DFT results

InAlSb2 [Pm], neutral Al interstitial, 48-atom cell
functional: r2SCAN
maximum host-atom displacement Δr_max: 0.272 angstrom

Ca2Cu2NAs [P-6m2]
functional: PBEsol
mean atomic volume: 16.5 Å3/atom

Ba3B6O11(OH)2 [Pc]
functional: r2SCAN
elastic modulus c46: 14.5 GPa

non-crystalline O0.6667Hf0.3333, yttrium substitutional on hafnium, ⟨…⟩ over sites
functional: HSE06
remark: this method missed its lab check; a learned potential made the glass
vertical (Franck–Condon) 0 → -1 transition level above the VBM: 2.62 eV
vertical (Franck–Condon) 0 → -1 transition level below the CBM: 2.99 eV